{"compound": "barium bismuth oxyborate (BaBiBO4)", "space_group": "#11", "system": "at 600 kelvin", "method": "r2SCAN", "ω at 50% κ_ph accumulation [cm-1]": 40, "ω at 90% κ_ph accumulation [cm-1]": 245}
{"compound": "AgCu7", "space_group": "#225", "system": "at 600 kelvin", "method": "r2SCAN", "ω at 50% κ_ph accumulation [cm-1]": 85, "ω at 90% κ_ph accumulation [cm-1]": 160}
{"compound": "AlTa3C2 MAX phase", "system": "at 600 kelvin", "method": "r2SCAN", "ω at 50% κ_ph accumulation [cm-1]": 119, "ω at 90% κ_ph accumulation [cm-1]": 178}
{"compound": "V3MnS8", "space_group": "#186", "system": "at 600 kelvin", "method": "r2SCAN", "ω at 50% κ_ph accumulation [cm-1]": 50, "ω at 90% κ_ph accumulation [cm-1]": 91}
{"compound": "magnesium tin nitride (MgSnN2)", "space_group": "#122", "system": "at 600 kelvin", "method": "r2SCAN", "ω at 50% κ_ph accumulation [cm-1]": 73, "ω at 90% κ_ph accumulation [cm-1]": 161}
{"compound": "Bi2Ca2Sr", "space_group": "#164", "system": "at 600 kelvin", "method": "r2SCAN+rVV10", "ω at 50% κ_ph accumulation [cm-1]": 29, "ω at 90% κ_ph accumulation [cm-1]": 66}
{"compound": "CrScN2", "space_group": "#166", "system": "at 300 kelvin", "method": "r2SCAN", "ω at 50% κ_ph accumulation [cm-1]": 150, "ω at 90% κ_ph accumulation [cm-1]": 319}
{"compound": "SnIn4CuS8", "space_group": "#160", "system": "at 300 kelvin", "method": "r2SCAN", "ω at 50% κ_ph accumulation [cm-1]": 29, "ω at 90% κ_ph accumulation [cm-1]": 100}
{"compound": "In3Hg2Ag3Te8", "space_group": "#81", "system": "at 300 kelvin", "method": "r2SCAN+rVV10", "ω at 50% κ_ph accumulation [cm-1]": 17, "ω at 90% κ_ph accumulation [cm-1]": 71}
{"compound": "Sr6YRhB6O18", "space_group": "#148", "system": "at 600 kelvin", "method": "r2SCAN", "ω at 50% κ_ph accumulation [cm-1]": 53, "ω at 90% κ_ph accumulation [cm-1]": 150}
{"compound": "AlSnO(BO3)", "space_group": "Pnma", "system": "at 300 K", "method": "r2SCAN", "ω at 50% κ_ph accumulation [cm-1]": 60, "ω at 90% κ_ph accumulation [cm-1]": 252}
{"compound": "beta-molybdenum monoboride", "space_group": "#63", "system": "at 300 kelvin", "method": "r2SCAN", "ω at 50% κ_ph accumulation [cm-1]": 140, "ω at 90% κ_ph accumulation [cm-1]": 192}
{"compound": "Pt4Ti3Sb4", "space_group": "#121", "system": "at 600 kelvin", "method": "r2SCAN", "ω at 50% κ_ph accumulation [cm-1]": 45, "ω at 90% κ_ph accumulation [cm-1]": 84}
{"compound": "CeHo3S6", "space_group": "P21/m", "system": "at 300 K", "method": "r2SCAN", "ω at 50% κ_ph accumulation [cm-1]": 43, "ω at 90% κ_ph accumulation [cm-1]": 100}
{"compound": "PtCaSr3O6", "space_group": "#167", "system": "at 600 kelvin", "method": "r2SCAN", "ω at 50% κ_ph accumulation [cm-1]": 73, "ω at 90% κ_ph accumulation [cm-1]": 164}
{"compound": "Bi2CaBa2", "space_group": "#36", "system": "at 300 kelvin", "method": "r2SCAN+rVV10", "ω at 50% κ_ph accumulation [cm-1]": 25, "ω at 90% κ_ph accumulation [cm-1]": 57}
{"compound": "magnesium pyrovanadate (Mg2V2O7)", "space_group": "#15", "system": "at 300 kelvin", "method": "r2SCAN", "ω at 50% κ_ph accumulation [cm-1]": 64, "ω at 90% κ_ph accumulation [cm-1]": 297}
{"compound": "TiCa2O4", "space_group": "#70", "system": "at 300 kelvin", "method": "r2SCAN", "ω at 50% κ_ph accumulation [cm-1]": 80, "ω at 90% κ_ph accumulation [cm-1]": 205}
{"compound": "Ti2Fr2O5", "space_group": "#12", "system": "at 300 kelvin", "method": "r2SCAN+U", "ω at 50% κ_ph accumulation [cm-1]": 50, "ω at 90% κ_ph accumulation [cm-1]": 413}
{"compound": "CuPdTeO6", "space_group": "C2/c", "system": "at 600 K", "method": "r2SCAN", "ω at 50% κ_ph accumulation [cm-1]": 76, "ω at 90% κ_ph accumulation [cm-1]": 209}
{"compound": "Sr6Te3SeS2", "space_group": "C2/m", "system": "at 300 K", "method": "r2SCAN+rVV10", "ω at 50% κ_ph accumulation [cm-1]": 45, "ω at 90% κ_ph accumulation [cm-1]": 100}
{"compound": "BaLiP", "space_group": "#194", "system": "at 300 kelvin", "method": "r2SCAN+rVV10", "ω at 50% κ_ph accumulation [cm-1]": 44, "ω at 90% κ_ph accumulation [cm-1]": 166}
{"compound": "chalcopyrite GaInSb2", "system": "at 600 kelvin", "method": "r2SCAN+rVV10", "ω at 50% κ_ph accumulation [cm-1]": 28, "ω at 90% κ_ph accumulation [cm-1]": 78}
{"compound": "PdSiSeS2", "space_group": "#12", "system": "at 300 kelvin", "method": "r2SCAN+rVV10", "ω at 50% κ_ph accumulation [cm-1]": 64, "ω at 90% κ_ph accumulation [cm-1]": 164}
{"compound": "BiRbTe2", "space_group": "#166", "system": "at 300 kelvin", "method": "r2SCAN+rVV10", "ω at 50% κ_ph accumulation [cm-1]": 38, "ω at 90% κ_ph accumulation [cm-1]": 88}
{"compound": "AlGa4Sb5", "space_group": "#160", "system": "at 600 kelvin", "method": "r2SCAN+rVV10", "ω at 50% κ_ph accumulation [cm-1]": 37, "ω at 90% κ_ph accumulation [cm-1]": 82}
{"compound": "niobium oxide dibromide (NbOBr2)", "space_group": "#5", "system": "at 300 kelvin", "method": "r2SCAN+rVV10", "ω at 50% κ_ph accumulation [cm-1]": 58, "ω at 90% κ_ph accumulation [cm-1]": 546}
{"compound": "Zr4O5N2", "space_group": "#108", "system": "at 300 kelvin", "method": "r2SCAN", "ω at 50% κ_ph accumulation [cm-1]": 57, "ω at 90% κ_ph accumulation [cm-1]": 165}
{"compound": "La13Gd3O24", "space_group": "C2", "system": "at 300 K", "method": "r2SCAN", "ω at 50% κ_ph accumulation [cm-1]": 46, "ω at 90% κ_ph accumulation [cm-1]": 96}
{"compound": "rhombohedral aluminum carbide", "space_group": "#166", "system": "at 600 kelvin", "method": "r2SCAN", "ω at 50% κ_ph accumulation [cm-1]": 169, "ω at 90% κ_ph accumulation [cm-1]": 405}
{"compound": "Ga2Se2S", "space_group": "#9", "system": "at 600 kelvin", "method": "r2SCAN", "ω at 50% κ_ph accumulation [cm-1]": 39, "ω at 90% κ_ph accumulation [cm-1]": 75}
{"compound": "Al4GeO8", "space_group": "#12", "system": "at 300 kelvin", "method": "r2SCAN", "ω at 50% κ_ph accumulation [cm-1]": 124, "ω at 90% κ_ph accumulation [cm-1]": 324}